Compound  Symmetry  Theory  Result
monoclinic Mo2Rh2Pt  C2/c, no. 15  DFT-r2SCAN  main component V_zz of the EFG tensor at Mo -2.22 ×10²¹ V/m²; electric field gradient asymmetry η at the molybdenum nucleus 0.91; abs(C_Q) for Mo 1.18 MHz; highest Mo NQR frequency 0.317 MHz; main component V_zz of the EFG tensor at Rh -2.07 ×10²¹ V/m²; electric field gradient asymmetry η at the rhodium nucleus 0.74
rhombohedral AlSiTe  R-3m, no. 166  r²SCAN, without spin-orbit coupling, over all directions  conduction-band effective mass 0.70 m0
monoclinic SrVI4  C2/m, no. 12  DFT-HSE06  calculated energy gap 3.75 eV
monoclinic Mg2Te3O8  C2/c, no. 15  DFT-r2SCAN  shear modulus 35.3 GPa; Young's modulus 85.9 GPa; Poisson's ratio 0.21; mass density 4.89 g/cc; B 50.2 GPa; universal anisotropy index (5G_V/G_R + K_V/K_R − 6) 0.40